DFT results

| crystal | symmetry | system | method | remark | shortest distance from P to its first shell of neighbours [Å] | longest distance from P to its first shell of neighbours [Å] |
|---|---|---|---|---|---|---|
| KMgPCl6 | P312 | under biaxial strain of +3.6% in the (10-10) plane | r2SCAN meta-GGA | doubtful: two programs disagree under PBEsol | 2.271 | 2.635 |